First-principles data

r²SCAN run on Ge3 Sc10 Si3 (P-62m) finished: unit cell volume = 318.1 Å³, number of atoms in the cell = 16, volume per atom = 19.88 Å³
r2SCAN+U run on O32 Ti7 V16 Zr1 (I-42m) finished: unit cell volume (112 atoms) = 1251 Å³
SevenNet-l3i5+D3(BJ) (machine-learned potential) run on Mo1 S1 Se1 (Cm) finished: unit cell volume (Z = 8) = 448.6 Å³
HSE06 run on GaIn3N4 (Imm2) finished: unit cell volume (16 atoms) = 222.5 Å³, volume per atom = 13.91 Å³
LDA run on Al1 C5 Ta3 Zr1 (R3m) finished: unit cell volume (hexagonal axes) = 326.6 Å³, number of atoms in the cell = 30, volume per atom = 10.89 Å³
PET-MAD (a learned potential that was trained on r2SCAN), at its own relaxed structure and not DFT's run on Pd2Ga (Pnma) finished: unit cell volume (12 atoms) = 174.8 Å³, volume per atom = 14.57 Å³
HSE06 run on Li3VS3Se (R3m) finished: unit cell volume (hexagonal axes, 24 atoms) = 648.7 Å³
r²SCAN run on Ca1 Hg1 O6 Sn2 (Pmn2_1) finished: unit cell volume = 249.2 Å³, number of atoms in the cell = 20
PBE run on Cs3 I1 Pt1 (R-3) finished: unit cell volume (hexagonal axes) = 1812 Å³, number of formula units Z = 6
r2SCAN+U run on iron aluminate (P1) finished: unit cell volume (42 atoms) = 407.0 Å³
revTPSS run on face-centered cubic gold finished: unit cell volume = 67.92 Å³, number of atoms in the cell = 4, volume per atom = 16.98 Å³
r2SCAN+D4 run on Cu2 Te4 Ti1 (P-3m1) finished: unit cell volume (Z = 1) = 178.4 Å³
r2SCAN+rVV10 run on Cu1 F7 O1 Sn1 (P1) finished: unit cell volume (40 atoms) = 492.8 Å³
LDA run on orthorhombic GeS (Pnma) finished: unit cell volume = 152.2 Å³, number of atoms in the cell = 8
SevenNet-l3i5 (machine-learned potential) run on cubic antiperovskite Ca3SiO finished: unit cell volume = 105.4 Å³, number of formula units Z = 1
r²SCAN run on Al1 S6 Y3 (R3) finished: unit cell volume (hexagonal axes, Z = 3) = 692.7 Å³, volume per atom = 23.09 Å³
PET-OMat-S (machine-learned potential) run on C2 S1 Sb1 Zr4 (P-6m2) finished: unit cell volume = 134.2 Å³, number of formula units Z = 1
MACE-MPA-0 (machine-learned potential) run on Mg1 Ti1 Zn2 (Fm-3m) finished: unit cell volume = 253.3 Å³, number of atoms in the cell = 16
r2SCAN+rVV10 run on Ba2PdGeSi2 (Pmm2) finished: unit cell volume (6 atoms) = 155.5 Å³
PBE run on C1 Hf4 N2 (I-4m2) finished: unit cell volume = 192.2 Å³, number of atoms in the cell = 14
PBEsol run on Ni3In (Pm-3m) finished: unit cell volume = 49.94 Å³, number of formula units Z = 1
BEEF-vdW run on RaBe2P2 (I4/mmm) finished: unit cell volume = 189.0 Å³, number of atoms in the cell = 10, volume per atom = 18.90 Å³
PBE run on half-Heusler hafnium nickel tin finished: unit cell volume (12 atoms) = 229.6 Å³
PBEsol run on Ge1 Hf5 N8 (Pm) finished: unit cell volume (14 atoms) = 210.2 Å³
PBEsol run on Mn1 O6 Sc1 Ti2 (R3) (remark: doubtful) finished: unit cell volume (hexagonal axes) = 319.5 Å³, number of atoms in the cell = 30
r²SCAN run on Ba2 Mg1 P2 (Ibam) finished: unit cell volume (20 atoms) = 601.8 Å³
LDA run on Bi1 Ir2 Sb1 Zr2 (P-4m2) finished: unit cell volume = 126.3 Å³, number of formula units Z = 1
SevenNet-0 (machine-learned potential) run on As2 Ga3 Sb1 (Cm) finished: unit cell volume = 615.4 Å³, number of formula units Z = 4
r²SCAN run on Cs1 O6 S1 V1 (Pbcm) finished: unit cell volume (Z = 4) = 589.3 Å³, volume per atom = 16.37 Å³
MACE-MPA-0 (machine-learned potential) run on Mg2 S1 Se1 (P3m1) finished: unit cell volume (4 atoms) = 100.6 Å³
HSE06 run on Cd2 Mg1 S2 Te1 (P3m1) finished: unit cell volume = 166.2 Å³, number of atoms in the cell = 6
HSEsol run on Co1 Ge1 Ti1 (Pnma) finished: unit cell volume = 157.0 Å³, number of atoms in the cell = 12